1. cubic ZrCo5 [F-43m, No. 216], -3.6% uniaxial strain parallel to [111]: PBEsol+DMFT electronic specific heat coefficient 88.56 mJ/(mol K²)
2. monoclinic Ni2SSe3 [C2/m, No. 12]: PBEsol+DMFT electronic specific heat coefficient 6.984 mJ/(mol K²)
3. B1-MoN [Fm-3m]: PBEsol+DMFT electronic specific heat coefficient 4.934 mJ/(mol K²)
4. cubic VIr3 [Pm-3m, No. 221], at 9 GPa: PBEsol+DMFT electronic specific heat coefficient 5.188 mJ/(mol K²)
5. orthorhombic Hf2ZrFe6Al3 [Immm, No. 71]: PBEsol+DMFT electronic specific heat coefficient 78.50 mJ/(mol K²)
6. tetragonal MgRuCo2C [P4/mmm, No. 123], biaxial ε∥ = -3%, (001) plane: PBEsol+DMFT electronic specific heat coefficient 19.075 mJ/(mol K²)
7. orthorhombic Ta2MoSi6 [C222, No. 21]: PBEsol+DMFT electronic specific heat coefficient 5.958 mJ/(mol K²)
8. tetragonal HfPd2In(110) surface [P4/mmm, No. 123], t_film = 4.7 Å: PBEsol+DMFT electronic specific heat coefficient 4.836 mJ/(mol K²)
9. orthorhombic ZrNbSb(100) surface [Pnma, No. 62], t_film = 11.0 Å: PBEsol+DMFT electronic specific heat coefficient 4.077 mJ/(mol K²)
10. tetragonal TiPtHg [P4/nmm, No. 129]: PBEsol+DMFT electronic specific heat coefficient 8.304 mJ/(mol K²)
11. rhombohedral Pd2Co3Ni2 [R3m, No. 160]: PBEsol+DMFT electronic specific heat coefficient 220.57 mJ/(mol K²)
12. monoclinic TiNbGe2Si2 [C2, No. 5]: PBEsol+DMFT electronic specific heat coefficient 4.416 mJ/(mol K²)
13. tetragonal NbVW2 [P4/mmm, No. 123]: PBEsol+DMFT electronic specific heat coefficient 7.044 mJ/(mol K²)
14. tetragonal Co2B [I4/mcm, No. 140]: PBEsol+DMFT electronic specific heat coefficient 32.85 mJ/(mol K²); vs measured: Sommerfeld coefficient 13.401 mJ/(mol K²)
15. L12 NbCo3 [Pm-3m, No. 221]: PBEsol+DMFT electronic specific heat coefficient 12.548 mJ/(mol K²)
16. orthorhombic MnCo [Pmma, No. 51]: PBEsol+DMFT electronic specific heat coefficient 7.390 mJ/(mol K²)
17. tetragonal IrNiCu [I4mm, No. 107], at 10 GPa: PBEsol+DMFT electronic specific heat coefficient 10.818 mJ/(mol K²)
18. orthorhombic TiCoAl2 [Cmmm, No. 65]: PBEsol+DMFT electronic specific heat coefficient 11.144 mJ/(mol K²)
19. tetragonal V2TaIr [P42/mmc, No. 131]: PBEsol+DMFT electronic specific heat coefficient 8.492 mJ/(mol K²)
20. tetragonal CoPt(001) surface [P4/nmm, No. 129], t_film = 21.7 Å: PBEsol+DMFT electronic specific heat coefficient 42.56 mJ/(mol K²)
21. orthorhombic AlCoMoNi [Pmmm, No. 47]: PBEsol+DMFT electronic specific heat coefficient 23.208 mJ/(mol K²)
22. Fe3InSn2 [P6/mmm], at 8 GPa: PBEsol+DMFT electronic specific heat coefficient 178.14 mJ/(mol K²)
23. cubic Pd2Si [Fm-3m, No. 225]: PBEsol+DMFT electronic specific heat coefficient 4.038 mJ/(mol K²); vs measured: Pd2Si (P-62m): Sommerfeld coefficient 1.659 mJ/(mol K²) (low-temperature specific heat)
24. Co2RuSn [Fm-3m]: PBEsol+DMFT electronic specific heat coefficient 110.92 mJ/(mol K²)